Simulation summary

r²SCAN + spin-orbit coupling run on Sr2MgP2 (Cmc21, no. 36) finished: intrinsic a-axis conductivity normalised by the relaxation time τ at 900 K = 0.00046 ×10¹⁸ per Ω m s, σ_b/τ (undoped, 900 K) = 0.00012 ×10¹⁸ per Ω m s, intrinsic electrical conductivity in the c direction divided by the relaxation time at 900 K = 0.00014 ×10¹⁸ per Ω m s
r²SCAN run on SrMgPt2Ga4 (Amm2) finished: plasma frequency ω_p = 4.54 eV, square root of the mean-square Fermi velocity = 6.92 ×10⁵ m/s, resistivity–mean free path product (ρλ) = 17.6 ×10⁻¹⁶ Ω m², smallest principal plasma frequency = 3.95 eV, highest plasma frequency ω_p in any direction = 5.34 eV, ρ × λ (best axis) = 12.7 ×10⁻¹⁶ Ω m²
r²SCAN run on Cr5B2 (Cmmm, no. 65) finished: formation enthalpy = -0.2 eV atom⁻¹
r²SCAN run on frohbergite (iron ditelluride), (101) face, Te-terminated, with Fe beneath finished: vertical relaxation of surface tellurium (negative towards the centre of the slab) = -0.07 Å